Calculated properties

Q: What does r2SCAN give for Gd3 In3 Pt2 (No. 189)?
A: The absolute local spin moment on Gd including SOC is 7.05 Bohr magnetons.

Q: What does r2SCAN give for Fe1 Ni1 Ta1 (No. 74)?
A: The absolute local spin moment on Fe including SOC is 2.41 Bohr magnetons.